potassium radium uranium oxide (K4RaU3O12) (space group #166)
functional: r²SCAN
mean Bader atomic volume of potassium: 19.5 Å³
mean Bader atomic volume of radium: 26.7 Å³
mean Bader atomic volume of uranium: 14.4 Å³
mean Bader atomic volume of oxygen: 16.2 Å³

cesium lithium yttrium oxide (CsLiY2O4) (space group #63)
functional: r²SCAN
E_hull: 0.0 meV per atom
E_coh: 5.77 eV per atom
volumetric mass density: 5.21 g cm⁻³